crystal; space group; theory; result
B1 RbH; -; r²SCAN+SOC; "spin splitting ΔEVB 0.00 meV; α (VB spin splitting) 0.00 eV Å; spin splitting ΔCB 0.00 meV; spin-splitting coefficient αCB 0.00 eV Å"
CeAcBeN3; P21/m; r²SCAN+SOC; "spin splitting ΔEVB 0.00 meV; α (VB spin splitting) 0.00 eV Å; spin splitting ΔCB 0.00 meV; spin-splitting coefficient αCB 0.00 eV Å"
C16H20N10O4S2Zn; P-1; r²SCAN+SOC; "spin splitting ΔEVB 0.00 meV; α (VB spin splitting) 0.00 eV Å; spin splitting ΔCB 0.00 meV; spin-splitting coefficient αCB 0.00 eV Å"
A-type Y2O3; -; r²SCAN+SOC; "spin splitting ΔEVB 0.00 meV; α (VB spin splitting) 0.00 eV Å; spin splitting ΔCB 0.00 meV; spin-splitting coefficient αCB 0.00 eV Å"
Na4SeO5; I4; r²SCAN+SOC; "spin splitting ΔEVB 0.00 meV; spin splitting ΔCB 0.00 meV"
TlCeAgS3; Cmcm; r²SCAN+SOC; "spin splitting ΔEVB 0.00 meV; α (VB spin splitting) 0.00 eV Å; spin splitting ΔCB 0.00 meV; spin-splitting coefficient αCB 0.00 eV Å"
RbAg(HF2)2; I222; r²SCAN+SOC; "spin splitting ΔEVB 30 meV; α (VB spin splitting) 0.10 eV Å; spin splitting ΔCB 0.00 meV"
SrMgP2O7; P21/c; r²SCAN+SOC; "spin splitting ΔEVB 0.00 meV; α (VB spin splitting) 0.00 eV Å; spin splitting ΔCB 0.00 meV; spin-splitting coefficient αCB 0.00 eV Å"